Calculated properties

Ra₂AgO₄ (I4/mmm, No. 139)
functional: DFT (r2SCAN)
O p-orbital weight at the Fermi level EF: 71 %